Compound & Space group & Method & Result \\
\hline
FeBr2Cl & Imm2 & r2SCAN+U+rVV10 & electron effective mass m_n* (density of states) 12 m_e; effective DOS N_c (T = 300 K) 1.1e+21 cm⁻³; energy of the next same-spin conduction band above the lowest conduction band 0.03 eV; hole effective mass 2.6 m_e; DOS effective mass m*_DOS (holes) 5.4 m_e; valence-band effective DOS at 300 K 3.1e+20 cm⁻³ \\
triclinic SrCuO2(O2) & P-1 & r²SCAN & electron effective mass m_n* (density of states) 4.0 m_e; effective DOS N_c (T = 300 K) 2e+20 cm⁻³; energy of the next same-spin conduction band above the lowest conduction band 0.31 eV; hole effective mass 4.7 m_e; DOS effective mass m*_DOS (holes) 7.4 m_e; valence-band effective DOS at 300 K 5e+20 cm⁻³ \\
hexagonal lanthanum fluorosulfide & P63/mmc & r²SCAN & electron effective mass m_n* (density of states) 0.51 m_e; effective DOS N_c (T = 300 K) 9.2e+18 cm⁻³; energy offset of the second conduction band from the first 1.23 eV; hole effective mass 0.64 m_e; DOS effective mass m*_DOS (holes) 0.70 m_e; valence-band effective DOS at 300 K 1.5e+19 cm⁻³ \\
CoTa3(PO4)6 & P1 & r2SCAN+U & electron effective mass m_n* (density of states) 11 m_e; effective DOS N_c (T = 300 K) 9.4e+20 cm⁻³; energy of the next same-spin conduction band above the lowest conduction band 0.16 eV; spin splitting between the conduction band edges 2.29 eV; hole effective mass 17 m_e; DOS effective mass m*_DOS (holes) 14 m_e \\
LiTl2AsBr6 & R-3 & r2SCAN+rVV10 & electron effective mass m_n* (density of states) 1.8 m_e; effective DOS N_c (T = 300 K) 5.9e+19 cm⁻³; energy offset of the second conduction band from the first 0.59 eV; hole effective mass 2.1 m_e; DOS effective mass m*_DOS (holes) 5.7 m_e; valence-band effective DOS at 300 K 3.4e+20 cm⁻³ \\
Cu2AmO2(PO4)2 & C2/m & r²SCAN & electron effective mass m_n* (density of states) 10 m_e; effective DOS N_c (T = 300 K) 8.3e+20 cm⁻³; energy of the next same-spin conduction band above the lowest conduction band 0.35 eV; hole effective mass 2.6 m_e; DOS effective mass m*_DOS (holes) 4.0 m_e; valence-band effective DOS at 300 K 2e+20 cm⁻³ \\
monoclinic C5H2F4N2 & P21/c & r2SCAN+rVV10 & electron effective mass m_n* (density of states) 7.2 m_e; effective DOS N_c (T = 300 K) 4.9e+20 cm⁻³; energy offset of the second conduction band from the first 0.00 eV; hole effective mass 19 m_e; DOS effective mass m*_DOS (holes) 20 m_e; valence-band effective DOS at 300 K 2.3e+21 cm⁻³ \\
orthorhombic Sr2HfS4 & Pbam & r2SCAN+rVV10 & electron effective mass m_n* (density of states) 0.92 m_e; effective DOS N_c (T = 300 K) 2.2e+19 cm⁻³; energy offset of the second conduction band from the first 0.03 eV; hole effective mass 0.82 m_e; DOS effective mass m*_DOS (holes) 0.82 m_e; valence-band effective DOS at 300 K 1.9e+19 cm⁻³ \\
trigonal CaZrIrO6 & P-31c & r²SCAN & electron effective mass m_n* (density of states) 5.4 m_e; effective DOS N_c (T = 300 K) 3.2e+20 cm⁻³; energy of the next same-spin conduction band above the lowest conduction band 0.00 eV; hole effective mass 5.4 m_e; DOS effective mass m*_DOS (holes) 5.2 m_e; valence-band effective DOS at 300 K 2.9e+20 cm⁻³ \\
orthorhombic FrFe2Te3 & Cmcm & r2SCAN+rVV10 & electron effective mass m_n* (density of states) 5.8 m_e; effective DOS N_c (T = 300 K) 3.5e+20 cm⁻³; energy of the next same-spin conduction band above the lowest conduction band 0.00 eV; hole effective mass 1.2 m_e; DOS effective mass m*_DOS (holes) 1.9 m_e; valence-band effective DOS at 300 K 6.3e+19 cm⁻³ \\
C12H9BrClN3O3 & Cc & r2SCAN+rVV10 & electron effective mass m_n* (density of states) 11 m_e; effective DOS N_c (T = 300 K) 9.4e+20 cm⁻³; energy offset of the second conduction band from the first 0.00 eV; hole effective mass 11 m_e; DOS effective mass m*_DOS (holes) 8.5 m_e; valence-band effective DOS at 300 K 6.3e+20 cm⁻³ \\
triclinic Tl2SrUBr8 & P-1 & r2SCAN+U & electron effective mass m_n* (density of states) 11 m_e; effective DOS N_c (T = 300 K) 8.7e+20 cm⁻³; energy of the next same-spin conduction band above the lowest conduction band 0.09 eV; spin splitting between the conduction band edges 0.96 eV; hole effective mass 6.0 m_e; DOS effective mass m*_DOS (holes) 7.1 m_e \\